low-temperature NaO6Si2Ti pyroxene (absolute temperature 300 K) was studied in r2SCAN+U, where its a-axis phonon thermal conductivity κ_ph equals 8.1 W/(m K), its b-axis lattice thermal conductivity equals 4.8 W/(m K) and its lattice thermal conductivity along the c axis equals 4.7 W/(m K).